Formula & Symmetry & Case & Functional & Remark & E_form [eV per atom] & experiment \\
\hline
Hf4Sn3 & No. 191 & - & LDA & doubtful: it includes the strain energy of another functional's geometry & -0.1 & - \\
La2CuTiO6 & No. 14 & - & r²SCAN+U & - & -3.1 & - \\
Mg5Sb2Te2 & P-3m1 & - & rev-vdW-DF2 & - & -0.6 & - \\
NaOH & No. 62 & - & r²SCAN & - & -1.4 & NaOH (rhombic, Cmcm): formation enthalpy = -1.47 eV/atom (298 K) \\
LuRuCH & No. 47 & - & r²SCAN & - & -0.4 & - \\
Cd2AsI & No. 156 & - & revPBE+D3 & - & -0.3 & - \\
Au3ScCl6 & C2/m & - & r²SCAN+rVV10 & - & -1.1 & - \\
Fe2CuGe & No. 216 & - & r²SCAN & - & 0.1 & - \\
Ba2PdTe & No. 166 & - & r²SCAN+rVV10 & - & -1.2 & - \\
AgAuI2 & No. 140 & - & PBEsol & - & 0.1 & - \\
RbSc2SbS5 & No. 12 & - & r²SCAN+rVV10 & - & -1.6 & - \\
LaSnTe3 & P4/nmm & - & r²SCAN+rVV10 & - & -1.1 & - \\
RbCeTe2 & No. 166 & - & r²SCAN+rVV10 & - & -1.7 & - \\
Fe3O4 & No. 76 & - & r²SCAN+U & - & -1.7 & Fe3O4 (magnetite, Fd-3m): formation enthalpy = -1118.4 kJ/mol (298.15 K) \\
TiNb2Ru3 & P4/mmm & - & PBEsol & - & -0.4 & - \\
ZnSiN2 & No. 156 & - & PBEsol & - & -0.6 & - \\
Li3H2 & No. 166 & - & vdW-DF-cx & - & -0.3 & - \\
Sr4La3Te4Cl6 & No. 166 & - & r²SCAN & - & -2.4 & - \\
NaLiNb2O6 & No. 146 & - & PBE0 & - & -2.6 & - \\
PaOTe & No. 129 & - & r²SCAN & - & -2.5 & - \\
GaVO4 & No. 109 & - & r²SCAN & - & -2.2 & - \\
Ti5CuSb2 & No. 140 & - & r²SCAN+rVV10 & - & -0.5 & - \\
Zr3Pt3Sb4 & I-43d & - & r²SCAN & - & -0.9 & - \\
Ag2Au & R-3m & - & PBE & doubtful: it includes the strain energy of another functional's geometry & 0.0 & - \\
HfOS & P213 & - & r²SCAN+rVV10 & - & -2.9 & - \\
TiFe2P2 & No. 139 & - & r²SCAN & - & -0.6 & - \\
Na3Sc3Zr2Se10 & Cm & - & r²SCAN+rVV10 & - & -1.7 & - \\
ordered Mg0.6Cd0.4O & No. 12 & - & r²SCANh & - & -2.2 & - \\
Li3Sr3Fe4N6 & No. 1 & - & PBE & - & -0.5 & - \\
PtIBr & No. 14 & - & r²SCAN+D4 & - & -0.2 & - \\
Li6BaPd & No. 44 & non-spin-polarized & r²SCAN & - & -0.1 & - \\
LaTiO3(OH) & No. 39 & - & r²SCAN+rVV10 & - & -3.0 & - \\